Calculated properties

Ni2Cu5Al in Pbam, neutral Ni vacancy, 32-atom cell by r²SCAN -> N(E) within ~0.4 eV of EF 0.342 states/eV per atom